First-principles data

Formula, Symmetry, System, Functional, Remark, Result
Cs₂PuSe₂Cl₂, I4/mmm, -, DFT-HSE06, -, computed band gap in one spin channel 3.55 eV
BaNiO₃(10-10)/WSe₂(0001) junction, -, -, r2SCAN+rVV10 with HSE06 band edges, -, valence band lineup (BaNiO₃ measured from WSe₂) -0.699 eV; conduction band lineup (BaNiO₃ measured from WSe₂) 1.08 eV
BaTi₂O₅, Pnma, "titanium vacancy (VTi), 4c position, (x, y, z) = (0.15, 0.25, 0.59)", r2SCAN with HSE06 band edges, -, (+/0) charge transition level above the VBM 1.24 eV; (+/0) charge transition level below the CBM 3.30 eV; (0/−) charge transition level above the VBM 2.01 eV; (0/−) charge transition level below the CBM 2.53 eV; (−/3−) charge transition level above the VBM 2.63 eV; (−/3−) charge transition level below the CBM 1.90 eV
LaCrO₄, I4₁/amd, -, r2SCAN+U, -, √⟨u²⟩ per Cartesian component for La at 0 K 0.034 Å; √⟨u²⟩ per Cartesian component for Cr at 0 K 0.039 Å; √⟨u²⟩ per Cartesian component for O at 0 K 0.065 Å
ScS₂, Immm, -, r2SCAN+rVV10, -, computed energy band gap 0.72 eV
F-43m AlAs(110) on P63/mmc MoSe2(0001), -, -, r2SCAN+rVV10, -, work of separation per unit area 0.24 J/m^2; minimum distance across the interface d_min 3.45 Å; interface dipole barrier -0.07 eV
TiNi2Ga on β-Ga2O3(100), -, -, DFT-r2SCAN, -, interface energy E_int 0.00 J/m^2
ZnBeO₂, Pna2₁, -, DFT-HSE06, -, computed direct gap E_g^dir 4.79 eV
VO2F, Pnma, at 300 K, r2SCAN+rVV10, -, phonon frequency below which 50% of the heat is carried 92 1/cm; phonon frequency below which 90% of the heat is carried 479 1/cm
Cu₃Ge, Pm-3m, -, DFT-HSE06, "doubtful: the k-mesh, or the interpolation on it, may be too coarse", density of states N(E) averaged over approximately E_F ± 0.2 eV 0.237 states/eV per atom; mean Fermi velocity ⟨v_F⟩ 12.83 10⁵ m/s
SrMn₃O₄, P6₃mc, -, r2SCAN+U, -, "E(trial's own order) − E(lowest order found, collinear or not) 9.5 meV per magnetic atom; energy gain of noncollinear order at fixed geometry 9.7 meV per magnetic atom; angle between the nearest non-collinear spins 120 deg; stabilisation energy of non-collinear magnetic order with respect to the lowest-energy collinear order 9.5 meV per magnetic atom; stabilisation energy of non-coplanar magnetic order with respect to the lowest-energy planar or collinear order 0.0 meV per magnetic atom; energy of the FM state above the lowest magnetic order (collinear or noncollinear) 98 meV per magnetic atom"
Tl₂CeU₃O₁₂, R-3m, -, r2SCAN shifted to the HSE06 gap, -, direct absorption edge (α = 1 μm⁻¹) 3.76 eV; computed absorption onset energy minus bandgap 0.24 eV; direct absorption edge (α = 10 μm⁻¹) 4.00 eV; coefficient of direct absorption for 589 nm light 0.00 per μm; ideal solar conversion efficiency of a 0.5 micron thick PV cell without phonon-assisted absorption 0.4 %